r²SCAN+rVV10 with HSE06 band edges predicts that cubic CaO (100)/chalcopyrite CaGeN2 (001) has a valence band offset ΔEv (positive if lower in CaGeN2) of -1.29 eV and a conduction band offset ΔEc (positive if lower in CaGeN2) of 0.0167 eV.

HSE06 gives I-42d CdSiAs2(101) on I-42d CdGeAs2(101), fit 2 (remark: not checked against measurements) a valence band offset ΔEv (positive if lower in CdGeAs2) of -0.26 eV and a conduction band offset ΔEc (positive if lower in CdGeAs2) of 0.74 eV.

r²SCAN+rVV10 with HSE06 band edges gives rhombohedral Al2O3 (01-12)/orthorhombic Ca2Si (001) a valence band offset ΔEv (positive if lower in Ca2Si) of -5.11 eV and a conduction band offset ΔEc (positive if lower in Ca2Si) of 2.41 eV.

r²SCAN+rVV10 with HSE06 band edges predicts that trigonal La2O2Se (01-11)/tetragonal CuInS2 (101) has a valence band offset ΔEv (positive if lower in CuInS2) of -0.219 eV and a conduction band offset ΔEc (positive if lower in CuInS2) of 1.85 eV.